Computed values

Calculations on SrEuAg2Te2F2 [P4mm, #99] with HSE yield a computed electronic band gap of 2.05 eV.
Calculations on HfScNb2 [Cmm2, #35] with vdW-DF2 yield a mean density of states in a window of roughly ±0.4 eV centred on EF of 1.655 states/eV per atom.
With band alignment in G0W0 (on r²SCAN's bands), we obtain for the (10-110) surface of Ba2PbB6O12 [R-3c] a surface ionization energy (G0W0) of 7.16 eV and a surface G0W0 electron affinity of 0.48 eV.
Calculations on MnFe2Pd5 [Pbam, #55] with r²SCAN yield a ⟨V_Bader⟩(Mn) of 10.7 Å³, a ⟨V_Bader⟩(Fe) of 11.1 Å³ and a ⟨V_Bader⟩(Pd) of 16.5 Å³.
With r²SCAN, we obtain for FeNiRh4Ga2 [P4/mmm] a Vzz at the Fe nucleus of -0.46 ×10²¹ V/m², a ηQ(Fe) of 0.00, a Vzz at the Ni nucleus of -6.52 ×10²¹ V/m², a ηQ(Ni) of 0.00, a magnitude of the Ni quadrupole coupling constant of 25.6 MHz and a maximum nickel nuclear quadrupole resonance (NQR) frequency of 12.8 MHz.
Calculations on V_In in hexagonal YInO3 [P6_3cm, #185] with r²SCAN with HSE06 band edges yield a zero-phonon line (ZPL) for electron capture at q = -2 of 1.30 eV, a relaxation energy for electron capture in charge state -2 of 1.04 eV, an average phonon energy ⟨ħω⟩ for electron trapping at a defect of charge -2 of 45 meV, a lower-bound Huang-Rhys factor for capture of an electron by the defect with charge -2 of 23.1 and a configuration-coordinate crossing-point barrier for electron capture by the -2 charge state of 0.02 eV.
With r²SCAN, we obtain for Y3NbRu4 [P4/mmm] an imaginary part of the interband dielectric function at 3 eV of 19 and an imaginary part of the interband dielectric function at 5 eV of 12.
With r²SCAN with HSE06 band edges, we obtain for Ag_Ta in AgTaO3 [R-3c, #167] an E(−3/−4) - E_VBM of 2.07 eV and an E_CBM - E(−3/−4) of 1.31 eV.
With r²SCAN, we obtain for ordered Ba0.75Sr0.25O [Pm-3m, #221] a formation enthalpy of -2.78 eV per atom.
Calculations on Ag3Ga2Al2 [C2/m] with r²SCAN yield an Ag 4d PDOS at EF (states/eV/Ag atom) of 0.042, a Ga 4s PDOS at EF (states/eV/Ga atom) of 0.052, a Ga 4p PDOS at EF (states/eV/Ga atom) of 0.23 and an Al 3p PDOS at EF (states/eV/Al atom) of 0.25.
Calculations on Rh2B [Pnma] with r²SCAN yield a reflectivity (450 nm) of 57 %, a reflectivity (550 nm) of 62 %, a reflectivity (633 nm) of 63 % and a reflectivity (650 nm) of 64 %.
With r²SCAN+rVV10, we obtain for C10H8CuN2O6PV [P-1] a V 3d orbital occupancy per atom of 3.0, an occupied V 3d band center relative to the valence band maximum of -3.63 eV, a C 2p orbital occupancy per atom of 2.7, an occupied C 2p band center relative to the valence band maximum of -5.23 eV, a P 3p orbital occupancy per atom of 1.0 and an occupied P 3p band center relative to the valence band maximum of -5.97 eV.
With r²SCAN, we obtain for Mg4VPd15 [P4/mmm, #123] a 11 component of the elastic stiffness tensor in Voigt notation of 184 GPa, a 12 component of the elastic stiffness tensor in Voigt notation of 137 GPa, a 13 component of the elastic stiffness tensor in Voigt notation of 132 GPa, a 33 component of the elastic stiffness tensor in Voigt notation of 185 GPa, a 44 component of the elastic stiffness tensor in Voigt notation of 73.0 GPa and a 66 component of the elastic stiffness tensor in Voigt notation of 78.0 GPa.
With r²SCAN + SOC, we obtain for hole-type charge carriers in gamma-MoC [P-6m2, #187] (remark: The undoped crystal's own electrons and holes change the coefficient by 10 μV/K or more up to 10²¹ per cm³ at 300 K, up to 10²¹ at 600 K and up to 10²¹ at 900 K, and the second set's often at heavier doping and lower temperature too. Those values hang on the overlap, and on giving electrons and holes the same relaxation time. r2SCAN can close a real gap. HSE06 gives these bands no gap) a thermoelectric power at 300 K and a carrier density of 1e+18 cm⁻³ of 6 uV/K, a thermoelectric power at 300 K and a carrier density of 1e+19 cm⁻³ of 6 uV/K, a thermoelectric power at 300 K and a carrier density of 1e+20 cm⁻³ of 6 uV/K and a thermoelectric power at 300 K and a carrier density of 1e+21 cm⁻³ of 6 uV/K.
With r²SCAN+U, we obtain for NiTeF6 [R-3, #148] an AFM–PM transition temperature TN of 11 K, a mean-field ordering temperature of 15 K, a TCW of -18 K, an energy span of the magnon dispersion of 4.7 meV, a maximum magnon velocity of 2.8 km/s and a slowest magnon speed of 2.2 km/s.
Calculations on ordered Sn0.75Ge0.25SSe0.5Te0.5 [Cm, #8] with r²SCAN+D3(BJ) (remark: doubtful: the cell and its end members may not have kept one structure) yield an E_mix (ref. Ge2S2SeTe and Sn2S2SeTe, both Pm) of 13.51 meV atom⁻¹.
With r²SCAN, we obtain for Zr2RuB6 [Pbam, #55] a Vzz at the Ru nucleus of -2.86 ×10²¹ V/m², a ηQ(Ru) of 0.09, a magnitude of the Ru quadrupole coupling constant of 31.8 MHz and a maximum ruthenium nuclear quadrupole resonance (NQR) frequency of 9.53 MHz.
Calculations on ordered ReS0.5Se0.5Te [R3m, #160] with r²SCAN+D3(BJ) yield an atomic volume of 21.4 Å3/atom.
Calculations on ErNi4P2 [P4_2/mnm, #136] with r²SCAN yield a reflectivity (450 nm) of 40 %, a reflectivity (550 nm) of 48 %, a reflectivity (633 nm) of 53 % and a reflectivity (650 nm) of 54 %.
Calculations on Ag2ZnGeS4 [Pmn21] with r²SCAN yield a hydrostatic charge constant (dh) of 0.2 pC/N, a minimum principal converse piezoelectric coefficient d with the field along the polar axis of -4.5 pC/N, a maximum shear piezoelectric coefficient of 13.8 pC/N and a highest piezoelectric coupling k² for thickness-shear vibration of 3.8 %.
Calculations on Zr2Ga [I4/mcm, #140] with r²SCAN yield an orientation-averaged linear CTE (1000 K) of 10.2 ppm/°C.
With r²SCAN+rVV10, we obtain for Ba8PtN2 [C2/c] a ⟨V_Bader⟩(Ba) of 54.7 Å³, a ⟨V_Bader⟩(Pt) of 47.5 Å³ and a ⟨V_Bader⟩(N) of 25.4 Å³.
With r²SCAN, we obtain for LuAl23B48 [R-3m, #166] an atomic volume of 8.6 Å3/atom.
With r²SCAN+rVV10, we obtain for LaAt2Br [Cmcm, #63] a Vzz at the Br nucleus of -11.9 ×10²¹ V/m², a ηQ(Br) of 0.11, a magnitude of the Br quadrupole coupling constant of 89.0 MHz and a maximum bromine nuclear quadrupole resonance (NQR) frequency of 44.6 MHz.
With HSE06 on a learned potential's paths, we obtain for copper vacancy hopping in hexagonal delafossite YCuO2 (ion charge: 1, path: the easiest) a migration barrier of 1.57 eV.
Calculations on Cs2CuVSe4 [Fddd] with r²SCAN+rVV10 yield an E_hull of 0.0 meV atom⁻¹, a cohesive energy of 3.78 eV per atom and a ρ_calc of 4.59 g/cm3.
With r²SCAN, we obtain for In2AlP2As [I-4m2, #119] (on the lattice of Ga2AlP2As) a ⟨dNN⟩ of 2.364 Å and an average In-site bond length (4 nearest neighbors) of 2.455 Å.
Calculations on Ca2IrPd3Ga4 [P-4m2, #115] with r²SCAN yield an imaginary part of the interband dielectric function at 3 eV of 6.3 and an imaginary part of the interband dielectric function at 5 eV of 5.4.
With r²SCAN, we obtain for Sc3HfIr12 [P4/mmm, #123] a ηQ(Hf) of 0.00.
Calculations on electrons in calcite-type AlBO3 [R-3c] with HSE06 + SOC yield a thermoelectric power at 600 K and a carrier density of 1e+18 cm⁻³ of -632 uV/K, a thermoelectric power at 600 K and a carrier density of 1e+19 cm⁻³ of -434 uV/K, a thermoelectric power at 600 K and a carrier density of 1e+20 cm⁻³ of -241 uV/K and a thermoelectric power at 600 K and a carrier density of 1e+21 cm⁻³ of -83 uV/K.
With SOGGA11-X, we obtain for LiAgHgSnS3Te [P1, #1] an atomic volume of 26.5 Å3/atom.
Calculations on Cu3Sn [P6_3/mmc, #194] (-1.5% biaxial strain in the (11-20) plane) with r²SCAN yield a softest optical mode frequency at q = 0 (negative if unstable) of 82.80 1/cm.